When NiPt<sub>4</sub>Cu<sub>3</sub> in I4/mmm, No. 139 is calculated with r2SCAN meta-GGA, the density of states at the Fermi energy is 0.67 per eV per atom.